Computed values

crystal; space group; case; experiment; method; remark; result
K2OsBr6; Fm-3m; +2% uniaxial strain along [001]; -; DFT-r2SCAN; -; computed band gap 0.00 eV
α-Li2O; -; under +2.25% shear between [001] and [110]; unstrained Li2O (Fm-3m): band gap = 8.0 eV (single crystal); GW (G0W0@PBE); -; computed band gap 7.31 eV
hexagonal TaB2; -; under +5.4% shear between [1-100] and [0001]; -; DFT-PBEsol; -; "lowest optical phonon at the zone centre (negative if imaginary) 380.0 cm⁻¹; electron-phonon coupling constant λ 0.939; electrons' mean free path at 300 K 6.226 nm"
Na2TeO4; Pbam; -; -; DFT-PBEsol; -; magnetic moment 0.00 μB per atom
CdO; P6_3/mmc; -; -; DFT-HSE06; -; magnetic moment 0.00 μB per atom
Ge4H; -; nanosheet, H → Cl in the outermost H layer; -; DFT-HSE06; -; computed band gap 0.70 eV
Gd2Cu7; Cmcm; -; -; DFT-PBE; -; bulk modulus 96 GPa
Zr5GaSn3; P6_3/mcm; -; -; DFT-r2SCAN; -; "density 7.59 g/cm³; energy above competing phases -62 meV/atom; cohesive energy 5.29 eV/atom; states at Fermi level 0.62 per eV per atom"
SbSeI; F-43m; -; -; DFT-r2SCAN; -; magnetic moment 0.00 μB per atom
CsAlI4; P2_1/c; -; -; DFT-HSE06; -; computed band gap 4.80 eV
WMoC; I4_1md; -; -; revPBE; doubtful: it includes the strain energy of another functional's geometry; formation energy -0.05 eV per atom
VTiC; R3m; -; -; DFT-PBEsol; -; volume 11.7 Å³ per atom
yellow TlI; -; nanosheet, 3 monolayers; -; r2SCAN+rVV10; -; cleavage energy 0.37 J/m²
Sn2PtS3Se3; Cm; neutral Se antisite on the S site (site 2 of 3), 36-site supercell, all Δμ = 0 relative to the elemental phases; -; SevenNet-l3i5 (machine-learned potential); doubtful: it includes the strain energy of another functional's geometry; formation energy 0.06 eV
La2MnRhO6; P21/c; -; -; DFT-PBE; -; formation energy -2.35 eV per atom
GaAs grown at 800 °C (anion share 1) with Zn at a doping level of 10^17.65 cm⁻³; -; -; -; HSE (33% exact exchange) defect energies in mass action; -; "log10 of the holes per cm³ 17.53; log10 of the solubility per cm³ 19.50; supersaturation -0.768 eV"
NaTlF4; I4_1/amd; -; -; an optimally tuned hybrid (PBE-based, with a spin-orbit correction); -; computed excess of the least direct gap over the band gap, by the optimally tuned hybrid 0.05 eV
scheelite-type RbReO4; -; -; -; r2SCAN+rVV10; -; computed least direct gap 4.68 eV
LaAgSb2; P4/nmm; -; -; DFT-r2SCAN; -; volume 26.9 Å³ per atom
ZnCdTe2; P-4m2; -; -; HSE06@PBE; -; computed band gap 1.69 eV
Zr3VBe3Si3; Amm2; -; -; DFT-r2SCAN; -; "density 4.95 g/cm³; cohesive energy 5.34 eV/atom; states at Fermi level 0.263 per eV per atom"
tetragonal MoGe2; -; neutral C at an interstitial site, 27-atom supercell; -; DFT-PBE; -; density of states within about 0.4 eV of the Fermi level 0.273 states/eV per atom
B2 CoAl; Pm-3m; uniaxial strain ε = +2.25% along [110]; -; BLYP; -; lowest optical phonon at the zone centre (negative if imaginary) 266.3 cm⁻¹
Rb2GeF6; P-3m1; gap: own, wavelength: 589, thickness: 500; -; r2SCAN with independent particles and r2SCAN's gap, at 589 nm; -; "refractive index at 589 nm, if that lies below the direct gap 1.48; birefringence at 589 nm, if that lies below the direct gap 0.011"